First-principles data

KMnNpO6 (P312)
functional: r²SCAN
electron density of states mass: 19 m_e
effective density of conduction states at 300 K: 2.1e+21 per cm³
distance to the next conduction band of its spin: 0.03 eV
hole mass: 7.5 m_e
hole density of states mass: 13 m_e
effective density of valence states at 300 K: 1.2e+21 per cm³

RaNpP₂O₈ (C2/c, no. 15)
functional: r²SCAN
electron density of states mass: 27 m_e
effective density of conduction states at 300 K: 3.4e+21 per cm³
distance to the next conduction band of its spin: 0.27 eV
hole mass: 30 m_e
hole density of states mass: 18 m_e
effective density of valence states at 300 K: 1.9e+21 per cm³

ThInNS₂ (P4/nmm, no. 129)
functional: r²SCAN
electron density of states mass: 0.98 m_e
effective density of conduction states at 300 K: 2.5e+19 per cm³
distance to the next conduction band: 0.35 eV
hole mass: 1.2 m_e
hole density of states mass: 5.0 m_e
effective density of valence states at 300 K: 2.8e+20 per cm³

LaPbO₂Cl (P2₁/m, no. 11)
functional: r²SCAN
electron density of states mass: 1.3 m_e
effective density of conduction states at 300 K: 3.7e+19 per cm³
distance to the next conduction band: 0.02 eV
hole mass: 2.0 m_e
hole density of states mass: 2.0 m_e
effective density of valence states at 300 K: 6.9e+19 per cm³

TlCaCrCl6 (P-31c)
functional: r2SCAN+U+rVV10
electron density of states mass: 6.3 m_e
effective density of conduction states at 300 K: 4e+20 per cm³
distance to the next conduction band of its spin: 0.00 eV
hole mass: 0.74 m_e
hole density of states mass: 0.71 m_e
effective density of valence states at 300 K: 1.5e+19 per cm³

Sr4N2Se (Cmcm)
functional: r²SCAN
electron density of states mass: 0.32 m_e
effective density of conduction states at 300 K: 4.5e+18 per cm³
distance to the next conduction band: 0.54 eV
hole mass: 1.4 m_e
hole density of states mass: 1.7 m_e
effective density of valence states at 300 K: 5.4e+19 per cm³

C₁₄H₁₈N₂O₅ (P1̄, no. 2)
functional: r2SCAN+rVV10
electron density of states mass: 4.0 m_e
effective density of conduction states at 300 K: 2e+20 per cm³
distance to the next conduction band: 0.08 eV
hole mass: 27 m_e
hole density of states mass: 14 m_e
effective density of valence states at 300 K: 1.4e+21 per cm³

ordered LiTa₀.₅Nb₀.₅S₂ (P6̄m2, no. 187)
functional: r²SCAN
electron density of states mass: 2.0 m_e
effective density of conduction states at 300 K: 7.1e+19 per cm³
distance to the next conduction band: 0.51 eV
hole mass: 0.60 m_e
hole density of states mass: 0.59 m_e
effective density of valence states at 300 K: 1.1e+19 per cm³

C14H16F2N2O3 (P-1)
functional: r2SCAN+rVV10
electron density of states mass: 10 m_e
effective density of conduction states at 300 K: 8.4e+20 per cm³
distance to the next conduction band: 0.01 eV
hole mass: 8.2 m_e
hole density of states mass: 8.4 m_e
effective density of valence states at 300 K: 6.1e+20 per cm³

rubidium holmium bismuth sulfide (Rb₃Ho₂BiS₆) (C2/m, no. 12)
functional: r2SCAN+rVV10
electron density of states mass: 1.3 m_e
effective density of conduction states at 300 K: 3.6e+19 per cm³
distance to the next conduction band: 0.37 eV
hole mass: 1.5 m_e
hole density of states mass: 6.0 m_e
effective density of valence states at 300 K: 3.7e+20 per cm³

CuCsICl₆ (P1, no. 1)
functional: r2SCAN+rVV10
electron density of states mass: 9.3 m_e
effective density of conduction states at 300 K: 7.1e+20 per cm³
distance to the next conduction band of its spin: 1.05 eV
distance to the conduction bottom of the other spin: 1.08 eV
hole mass: 5.2 m_e
hole density of states mass: 4.1 m_e

AuInSe2 (C2)
functional: r2SCAN+rVV10
electron density of states mass: 0.63 m_e
effective density of conduction states at 300 K: 1.3e+19 per cm³
distance to the next conduction band: 0.91 eV
hole mass: 1.5 m_e
hole density of states mass: 2.0 m_e
effective density of valence states at 300 K: 7e+19 per cm³

scandium chromium hydride (Sc₂CrH₆) (Fm3̄m, no. 225)
functional: r²SCAN
electron density of states mass: 1.3 m_e
effective density of conduction states at 300 K: 3.8e+19 per cm³
distance to the next conduction band: 1.17 eV
hole mass: 5.5 m_e
hole density of states mass: 16 m_e
effective density of valence states at 300 K: 1.6e+21 per cm³

Ga₄Ba₅Te₄S₇ (Imm2, no. 44)
functional: r2SCAN+rVV10
electron density of states mass: 0.37 m_e
effective density of conduction states at 300 K: 5.6e+18 per cm³
distance to the next conduction band: 0.16 eV
hole mass: 1.2 m_e
hole density of states mass: 1.6 m_e
effective density of valence states at 300 K: 5e+19 per cm³

Ca2Ta2VO8 (C2/c)
functional: r2SCAN+U
electron density of states mass: 11 m_e
effective density of conduction states at 300 K: 8.7e+20 per cm³
distance to the next conduction band of its spin: 0.00 eV
hole mass: 20 m_e
hole density of states mass: 14 m_e
effective density of valence states at 300 K: 1.3e+21 per cm³

ordered K₁.₅Li₀.₅SeO₃ (P3̄m1, no. 164)
functional: r²SCAN
electron density of states mass: 2.2 m_e
effective density of conduction states at 300 K: 8.1e+19 per cm³
distance to the next conduction band: 0.00 eV
hole mass: 16 m_e
hole density of states mass: 17 m_e
effective density of valence states at 300 K: 1.8e+21 per cm³

ScRhO3 (Cmcm)
functional: r²SCAN
electron density of states mass: 1.2 m_e
effective density of conduction states at 300 K: 3.2e+19 per cm³
distance to the next conduction band: 0.48 eV
hole mass: 3.5 m_e
hole density of states mass: 5.6 m_e
effective density of valence states at 300 K: 3.3e+20 per cm³

SrZnO₂ (strontium zinc oxide) (Pnma, no. 62)
functional: r²SCAN
electron density of states mass: 0.34 m_e
effective density of conduction states at 300 K: 5.1e+18 per cm³
distance to the next conduction band: 1.27 eV
hole mass: 2.2 m_e
hole density of states mass: 7.0 m_e
effective density of valence states at 300 K: 4.7e+20 per cm³

PbFCl-type PrOCl (P4/nmm)
functional: r²SCAN
electron density of states mass: 0.53 m_e
effective density of conduction states at 300 K: 9.6e+18 per cm³
distance to the next conduction band: 0.44 eV
hole mass: 2.7 m_e
hole density of states mass: 14 m_e
effective density of valence states at 300 K: 1.3e+21 per cm³

C7H4S3 (C2/c)
functional: r2SCAN+rVV10
electron density of states mass: 8.9 m_e
effective density of conduction states at 300 K: 6.6e+20 per cm³
distance to the next conduction band: 0.00 eV
hole mass: 4.4 m_e
hole density of states mass: 6.3 m_e
effective density of valence states at 300 K: 4e+20 per cm³

potassium yttrium copper sulfide (KY₂CuS₄) (Cmcm, no. 63)
functional: r²SCAN
electron density of states mass: 0.97 m_e
effective density of conduction states at 300 K: 2.4e+19 per cm³
distance to the next conduction band: 0.00 eV
hole mass: 0.97 m_e
hole density of states mass: 1.3 m_e
effective density of valence states at 300 K: 3.9e+19 per cm³

C₁₈H₁₃N₃O₃ (P1̄, no. 2)
functional: r2SCAN+rVV10
electron density of states mass: 9.4 m_e
effective density of conduction states at 300 K: 7.3e+20 per cm³
distance to the next conduction band: 0.13 eV
hole mass: 2.4 m_e
hole density of states mass: 4.2 m_e
effective density of valence states at 300 K: 2.2e+20 per cm³

yttrium gold sulfide (YAuS₂) (Pnma, no. 62)
functional: r²SCAN
electron density of states mass: 2.4 m_e
effective density of conduction states at 300 K: 9.2e+19 per cm³
distance to the next conduction band: 0.00 eV
hole mass: 0.87 m_e
hole density of states mass: 2.3 m_e
effective density of valence states at 300 K: 8.9e+19 per cm³

K2SrSnTe4 (I-42m)
functional: r2SCAN+rVV10
electron density of states mass: 0.39 m_e
effective density of conduction states at 300 K: 6.2e+18 per cm³
distance to the next conduction band: 1.61 eV
hole mass: 0.96 m_e
hole density of states mass: 1.3 m_e
effective density of valence states at 300 K: 3.9e+19 per cm³